Calculated properties

1. Ag8In3Au (space group R3m): r2SCAN unit-cell volume (hexagonal axes, 36 atoms) 711.1 Å³, volume per atom 19.75 Å³